DFT results

At the r²SCAN+rVV10 level, Fm-3m Cu(111) on Cmc21 Al4CO4(110) (remark: this method failed a lab check: work of separation) shows a W_sep of 0.779 J/m². At the r2SCAN level, a (001)-oriented surface of KH₂PO₂ (space group C2/c, monoclinic) (H-terminated, with O beneath, from the bulk band edges) shows a CBM depth below vacuum of 0.52 eV.